HgTaI<sub>6</sub> (C2/m, #12) | HSE06 | calculated E<sub>g</sub> (direct): 1.25 eV
RaWO4 (I41/a) | HSE06 | calculated E<sub>g</sub> (direct): 6.43 eV | calculated electronic band gap E<sub>g</sub> with SOC included: 6.36 eV | calculated SOC-corrected minimum direct gap: 6.36 eV
Na3Bi2ScSe6 (C2/m) | HSE06 | calculated E<sub>g</sub> (direct): 2.49 eV | calculated electronic band gap E<sub>g</sub> with SOC included: 1.61 eV | calculated SOC-corrected minimum direct gap: 1.91 eV
C<sub>10</sub>H<sub>6</sub>B<sub>2</sub>N<sub>4</sub>F<sub>4</sub> (C2/m, #12) | HSE06 | calculated E<sub>g</sub> (direct): 4.89 eV | calculated electronic band gap E<sub>g</sub> with SOC included: 4.84 eV
Ba<sub>2</sub>SrAl<sub>2</sub>Sb<sub>4</sub> (C2/m, #12) | HSE06 | calculated E<sub>g</sub> (direct): 0.31 eV | calculated electronic band gap E<sub>g</sub> with SOC included: 0.22 eV | calculated SOC-corrected minimum direct gap: 0.26 eV
Tl2Ca2Pb2Mg3Ge4S16 (I-42d) | HSE06 | calculated E<sub>g</sub> (direct): 3.38 eV | mass per unit volume: 4.25 g/cm3 | formation energy with respect to competing phases: 32 meV atom⁻¹
Ge<sub>2</sub>ClF<sub>4</sub> (P1, #1) | HSE06 | calculated E<sub>g</sub> (direct): 5.15 eV | calculated electronic band gap E<sub>g</sub> with SOC included: 5.04 eV
Li<sub>2</sub>HP<sub>3</sub>O<sub>9</sub> (P1, #1) | HSE06 | calculated E<sub>g</sub> (direct): 7.87 eV | calculated electronic band gap E<sub>g</sub> with SOC included: 7.84 eV
NaTh<sub>2</sub>P<sub>3</sub> (Immm, #71) | HSE06 | calculated E<sub>g</sub> (direct): 0.82 eV | calculated electronic band gap E<sub>g</sub> with SOC included: 0.74 eV | calculated SOC-corrected minimum direct gap: 0.84 eV
PbMg<sub>2</sub>O<sub>4</sub> (P4<sub>1</sub>22, #91) | HSE06 | calculated E<sub>g</sub> (direct): 3.05 eV | calculated electronic band gap E<sub>g</sub> with SOC included: 3.05 eV | mass per unit volume: 6.24 g/cm3 | formation energy with respect to competing phases: 24 meV atom⁻¹
Hg<sub>3</sub>SbI<sub>3</sub> (Pm, #6) | HSE06 | calculated E<sub>g</sub> (direct): 1.08 eV | calculated electronic band gap E<sub>g</sub> with SOC included: 1.00 eV | calculated SOC-corrected minimum direct gap: 1.00 eV
huntite-type TbCr<sub>3</sub>(BO<sub>3</sub>)<sub>4</sub> | HSE06 (remark: 4f levels left out) | calculated E<sub>g</sub> (direct): 4.89 eV
In<sub>2</sub>AlN<sub>3</sub> (Cmc2<sub>1</sub>, #36) | r2SCANh | calculated E<sub>g</sub> (direct): 2.02 eV | calculated electronic band gap E<sub>g</sub> with SOC included: 2.02 eV | mass per unit volume: 6.13 g/cm3 | formation energy with respect to competing phases: 11 meV atom⁻¹
zinc blende beryllium oxide | HSE06 | calculated E<sub>g</sub> (direct): 9.52 eV | calculated electronic band gap E<sub>g</sub> with SOC included: 8.66 eV; vs experimental value: BeO (P63mc): band gap = 10.6 eV, band gap = 10.4 eV
AgSnSbSe<sub>3</sub> (P3m1, #156) | HSE06 | calculated E<sub>g</sub> (direct): 0.29 eV
K<sub>3</sub>LiU<sub>3</sub>S<sub>8</sub> (R-3m, #166) | HSE06 | calculated E<sub>g</sub> (direct): 2.38 eV
Cs<sub>4</sub>Na<sub>2</sub>BiSb (P-6m2, #187) | HSE06 | calculated E<sub>g</sub> (direct): 0.80 eV | calculated electronic band gap E<sub>g</sub> with SOC included: 0.36 eV | calculated SOC-corrected minimum direct gap: 0.36 eV
KLiGa2Br8 (R-3) | r2SCAN+rVV10 | calculated E<sub>g</sub> (direct): 4.05 eV
Bi<sub>3</sub>NbO<sub>7</sub> (P-1, #2) | HSE06 | calculated E<sub>g</sub> (direct): 3.78 eV | calculated electronic band gap E<sub>g</sub> with SOC included: 3.23 eV | calculated SOC-corrected minimum direct gap: 3.33 eV
Lu<sub>2</sub>PuO<sub>6</sub> (Immm, #71) | HSE06 | calculated E<sub>g</sub> (direct): 1.85 eV
BaTa2O3(PO4)2 (R-3m) | HSE06 | calculated E<sub>g</sub> (direct): 4.35 eV | calculated electronic band gap E<sub>g</sub> with SOC included: 4.27 eV
MgAlAsSe (R3m, #160) | HSE06 | calculated E<sub>g</sub> (direct): 2.74 eV | calculated electronic band gap E<sub>g</sub> with SOC included: 2.64 eV
Cd3Se2S (Cc) | HSE06 | calculated E<sub>g</sub> (direct): 1.69 eV
Cu<sub>2</sub>ScO<sub>4</sub> (I4<sub>1</sub>/a, #88) | HSE06 | calculated E<sub>g</sub> (direct): 1.76 eV